Simulation summary

We ran r²SCAN on cubic Al3Pu and found that its mean Pu Bader volume is 22.5 Å3 and its mean Al Bader volume is 18.2 Å3. We ran r2SCAN+rVV10 on trigonal ClRhS [P3m1] and found that its mean Rh Bader volume is 13.8 Å3, its mean S Bader volume is 20.9 Å3 and its mean Cl Bader volume is 22.7 Å3. We ran r²SCAN on trigonal Ga2PdPt2Y [P-3m1] and found that its mean Y Bader volume is 14.7 Å3, its mean Pd Bader volume is 16.3 Å3, its mean Pt Bader volume is 23.7 Å3 and its mean Ga Bader volume is 13.0 Å3. We ran r²SCAN on MnNiPt3 [Cmcm] and found that its mean Mn Bader volume is 9.5 Å3, its mean Ni Bader volume is 10.4 Å3 and its mean Pt Bader volume is 16.9 Å3. When monoclinic AuCLa3 [P21/m] is calculated with r²SCAN, the mean La Bader volume is 27.3 Å3, the mean Au Bader volume is 37.1 Å3 and the mean C Bader volume is 18.7 Å3. We ran r²SCAN on monoclinic Na3O4Pt [P2/c] and found that its mean Na Bader volume is 7.8 Å3, its mean Pt Bader volume is 12.4 Å3 and its mean O Bader volume is 14.3 Å3. When monoclinic Br6CeK2Rb [P21/c] is calculated with r2SCAN+U, the mean Rb Bader volume is 29.2 Å3, the mean K Bader volume is 23.4 Å3, the mean Ce Bader volume is 21.0 Å3 and the mean Br Bader volume is 46.2 Å3. We ran r2SCAN+rVV10 on Ra2TeSe2 [I4/mmm] and found that its mean Ra Bader volume is 32.1 Å3, its mean Te Bader volume is 44.5 Å3 and its mean Se Bader volume is 36.7 Å3.